Computed values

Compound; Symmetry; System; Theory; Result
AgCd2Fe; No. 123; +3% biaxial strain in the (001) plane, other dimensions held; PBEsol; "density of states within about 0.2 eV of the Fermi level 0.603 states/eV per atom; mean Fermi velocity 5.017 10⁵ m/s; spin polarisation near the Fermi level -45.69 %; largest spin moment on one atom 2.737 μB; energy relative to the unstrained cell 17.59 meV/atom; mean in-plane stress, positive in tension 5.448 GPa"
Zr2P2O; C2/m; -2% biaxial strain in the (100) plane; HISS+SOC; "density of states within about 0.2 eV of the Fermi level 0.078 states/eV per atom; energy relative to the unstrained cell 11.69 meV/atom; mean in-plane stress, positive in tension -5.079 GPa"
BiSn3Pd4Ba2; No. 115; -; PBEsol; density of states within about 0.2 eV of the Fermi level 0.575 states/eV per atom
ordered AuMg0.5Zn0.5; No. 123; -; r²SCAN; density of states within about 0.2 eV of the Fermi level 0.231 states/eV per atom
YCoAl2; -; (001) film, about 14 Å thick, with Ge for the outermost Al; r²SCAN; density of states within about 0.2 eV of the Fermi level 0.652 states/eV per atom
BaGe2; No. 191; -; PBEsol; "density of states within about 0.2 eV of the Fermi level 0.477 states/eV per atom; mean Fermi velocity 5.425 10⁵ m/s; shear modulus (Hill average) 14.26 GPa; Young's modulus (Hill average) 38.55 GPa; energy relative to the I41/amd structure 34.39 meV/atom; Poisson's ratio (Hill average) 0.352"
AlTa5; No. 65; -; TM; density of states within about 0.2 eV of the Fermi level 0.966 states/eV per atom
Al3PtPd2; No. 123; -; r²SCAN; "density of states within about 0.2 eV of the Fermi level 0.304 states/eV per atom; Drude plasma energy (mean over directions) 7.545 eV; Drude plasma energy (in the basal plane) 7.864 eV; Drude plasma energy (along c) 6.863 eV; resistivity times mean free path, ρλ (mean over directions) 9.026 10⁻¹⁶ Ω m²; resistivity times mean free path, ρλ (in the basal plane) 8.378 10⁻¹⁶ Ω m²"